formula, space group, system, theory, remark, result
NaCa2IO6, P21/c, -, r2SCAN meta-GGA, -, ⟨V_Bader⟩(Na) 7.5 Å3; ⟨V_Bader⟩(Ca) 12.0 Å3; ⟨V_Bader⟩(I) 8.2 Å3; ⟨V_Bader⟩(O) 14.5 Å3
Cu2InF6, Pnnm, -, r2SCAN meta-GGA, -, Cu phonon band center 158 cm^-1; In phonon band center 170 cm^-1; F phonon band center 263 cm^-1
melt-quenched amorphous HfSiO4, -, Ga_Si, HSE06 hybrid DFT, this method missed its lab check; a learned potential made the glass, "standard deviation over sites of the vertical charge transition level above the VBM, charge 0 to -1 0.44 eV; standard deviation over sites of the vertical charge transition level above the VBM, charge -3 to -2 0.55 eV"
ThH2S, Pmmn, -, r2SCAN meta-GGA, -, average Bader charge of Th 2.37 e; average Bader charge of H -0.59 e; average Bader charge of S -1.19 e